DFT results

When In3AlP2As2 [No. 156] is calculated with LAK, the unit cell volume is 213.6 Å³, the number of atoms in the cell is 8 and the volume per atom is 26.69 Å³.